[r²SCAN+rVV10] a-Ge0.46Se0.36As0.18 (remark: a learned potential made the glass; this method failed its lab check; its conductivities tend to be low): harmonic (Allen-Feldman) thermal conductivity at 600 K = 0.206 W m⁻¹ K⁻¹
[HSE06] triclinic (H3O)VF6 (P-1): calculated electronic band gap = 5.03 eV
[r²SCAN+rVV10] Ge4SiTe6 (Cc): total magnetic moment per atom = 0.00 μB per atom
[r2SCAN] Sc3Rh2PtGa3 (P-62m): colour parameter L* = 75, color coordinate a* = -3, CIELAB b* (+ yellow, − blue) = -2, CIELAB chroma C* = 4